Crystal & Symmetry & Case & Functional & Remark & Formation energy [eV/atom] & lab value \\
\hline
hexagonal LiIr & P-6m2 & - & vdW-DF-cx & - & -0.14 & - \\
orthorhombic In3AsSe2S & Amm2 & - & HSE06+D3 & - & -0.51 & - \\
monoclinic Cr3O4(OH)2 & C2/m & - & r²SCAN & - & -2.00 & - \\
NaMgMn2O4 & P-1 & - & r2SCAN+U & - & -2.25 & - \\
cubic RuPd3 & Pm-3m & - & PW91 & doubtful: it includes the strain energy of another functional's geometry & 0.22 & - \\
orthorhombic nickel monofluoride (NiF) & Cmmm & - & r2SCAN+U & - & -1.00 & - \\
cubic Sc2RhIr & Fm-3m & - & r²SCAN & - & -1.11 & - \\
monoclinic La4In2O9 & C2/m & - & r²SCAN & - & -3.04 & - \\
cubic Sc4Ru7Ge6 & Im-3m & - & r²SCAN & - & -0.65 & - \\
rhombohedral (PCl4)(SO3Cl) & R3 & - & r2SCAN+D4 & - & -0.97 & - \\
monoclinic TlTiNbO5 & P2_1/m & - & r2SCAN+rVV10 & - & -2.72 & - \\
rhombohedral KMgFeH7 & R3 & - & GGA-PBE & - & -0.06 & - \\
epsilon-niobium nitride & - & - & r²SCAN & - & -1.09 & NbN (phase not stated): formation enthalpy -59 kcal/mol (298 K) \\
orthorhombic TiTaOs2 & Pmma & - & GGA-PBE & - & -0.47 & - \\
monoclinic chromyl fluoride (CrO2F2) & P2_1/c & - & r2SCAN+rVV10 & - & -2.02 & - \\
trigonal Lu2WO3F6 & P3c1 & - & r²SCAN & - & -3.62 & - \\
sinoite (disilicon dinitride oxide) & - & - & WC & doubtful: it includes the strain energy of another functional's geometry & -1.67 & formation enthalpy -887.5 kJ/mol (sinoite, 298.15 K) \\
tetragonal Re2BeAl & P4mm & - & r²SCAN & - & -0.27 & - \\
tetragonal Rb2MgCl4 & I4/mmm & - & r²SCAN & - & -2.25 & - \\
RbHgI3 & R-3 & - & r²SCAN & - & -0.83 & - \\
orthorhombic ordered Sn0.75Ge0.25O2 & Pmmm & - & MACE-MPA-0 (machine-learned potential) & - & -1.77 & - \\
tetragonal GaB2P3 & I-4m2 & - & MS2 & doubtful: it includes the strain energy of another functional's geometry & -0.27 & - \\
CaAl2Si2-type BaCd2As2 & P-3m1 & - & GGA-PBEsol & - & -0.64 & - \\
cubic AgRh3 & Pm-3m & - & GGA-PBEsol & - & 0.30 & - \\
tetragonal TaRuCo2 & P4/mmm & - & GGA-PBEsol & - & -0.23 & - \\
tetragonal NaPd2H2 & I4/mmm & - & r²SCAN & - & -0.16 & - \\
monoclinic Ba4Al2Hf2O11 & Cm & - & r²SCAN & - & -3.42 & - \\
orthorhombic Cs2PtAs2 & Cmcm & - & B3LYP & - & -0.66 & - \\
hexagonal Pd6In2Si & P-62m & - & r²SCAN & - & -0.59 & - \\
cubic K2LiLuF6 & Fm-3m & - & r²SCAN & - & -3.59 & - \\
orthorhombic ordered MoI0.5Br0.5Cl2 & Amm2 & - & r2SCAN+U+rVV10 & - & -1.06 & - \\
ThFe2Si2 & I4/mmm & no spin & r²SCAN & - & -0.51 & - \\